Computed values

compound; space group; theory; result
C2ReY2; No. 62; r2SCAN+rVV10; "volume of the unit cell 329.4 Å³; number of atoms in the cell 20"
C22H24CuN14O6; P-1; r2SCAN+rVV10; "volume of the unit cell (67 atoms) 631.8 Å³; volume per atom 9.430 Å³"